Calculated properties

We ran r2SCAN+rVV10 on the cesium copper chloride CsCuCl₃ [No. 2] and found that its mass per unit volume is 2.64 g/cm^3 and its cohesive energy Ec is 3.15 eV atom⁻¹.
We ran r2SCAN+rVV10 on the lithium radium iodide LiRaI₃ [No. 221] and found that its mass per unit volume is 5.68 g/cm^3, its energy relative to competing phases is 94 meV per atom and its cohesive energy Ec is 3.22 eV atom⁻¹.